Calculated properties

r2SCAN+U+rVV10 gives triclinic TiCrIn₂F₈ (space group #2) a vibrational entropy at 50 K of 43 J/(mol K), a vibrational entropy at 100 K of 116 J/(mol K), a vibrational entropy at 200 K of 245 J/(mol K), a vibrational entropy at 298 K of 341 J/(mol K), a vibrational entropy at 600 K of 533 J/(mol K) and a vibrational entropy at 1000 K of 682 J/(mol K).
r2SCAN+U predicts that monoclinic MnSeO₄·H₂O (space group #15) has a vibrational entropy at 50 K of 15.3 J/(mol K), a vibrational entropy at 100 K of 47.7 J/(mol K), a vibrational entropy at 200 K of 109.8 J/(mol K), a vibrational entropy at 298 K of 161.1 J/(mol K), a vibrational entropy at 600 K of 274.5 J/(mol K) and a vibrational entropy at 1000 K of 372.6 J/(mol K).